formula, symmetry, functional, remark, result
Ba2HfSnO6, I4/mmm, r²SCAN, -, magnetic moment per formula unit 0.00 μB
monoclinic Rb2TeS4, C2/m, r2SCAN+rVV10, -, net moment per formula unit 0.00 μB
monoclinic Co32Si15B, Cm, r²SCAN, -, magnetic moment 25.78 μB per formula unit
monoclinic MnZnBaF7, P21/c, r2SCAN+U, -, total spin moment per formula unit 4.0 μB
tetragonal V4PdO9, P4/n, r2SCAN+U, -, magnetic moment 0.00 μB per formula unit
CuFeO(AsO4), C2/c, r²SCAN, -, magnetic moment per formula unit 0.00 μB
orthorhombic Al4NiLu, Cmcm, r²SCAN, -, total magnetic moment per formula unit 0.00 μB
mullite-type Ga4Bi2O9, -, r2SCANh, -, total magnetic moment 0.00 μB per formula unit
monoclinic K2ZnI4 (potassium tetraiodozincate), P21, r²SCAN, -, net magnetic moment 0.00 μB/formula unit
monoclinic Au3Rh2IrFe6, C2/m, GGA-PBEsol, another spin order may be lower, magnetic moment 19.35 μB per formula unit
HoIBr2, C2/m, r2SCAN+rVV10, 4f moments left out, magnetic moment 0.00 μB per formula unit
ZnFe2O4, I-42d, r2SCAN+U, -, magnetic moment 0.00 μB/formula unit
Rb3Au7, Cmmm, GGA-PBE, -, net magnetic moment 0.00 μB/formula unit
monoclinic CrMn2S3, C2/c, r²SCAN, -, total spin moment 0.00 μB per formula unit
FePd8, I4/mmm, GGA-PBEsol, -, total magnetic moment 5.79 μB per formula unit
Li4CoO4, Cmcm, r2SCAN+U, -, magnetic moment 0.00 μB per formula unit